Calculated properties

- hexagonal Lu2In in P63/mmc: DFT (r2SCAN) volume of the conventional unit cell (Z = 2) 155.7 Å³
- tetragonal Ba2CoNbO6 in I4/mmm: DFT (r2SCAN) unit cell volume (Z = 2) 267.0 Å³